{"formula": "ZrMnAu4", "sg": "P4/mmm", "xc": "DFT-r2SCAN", "atomic volume [Å3/atom]": 18}
{"formula": "Ir3PtCu2B3", "sg": "Amm2", "xc": "DFT-r2SCAN", "atomic volume [Å3/atom]": 11}
{"formula": "cubic perovskite CsTaO3", "xc": "DFT (LDA)", "atomic volume [Å3/atom]": 13}
{"formula": "YScAgIn", "sg": "F-43m", "xc": "DFT-r2SCAN", "atomic volume [Å3/atom]": 23}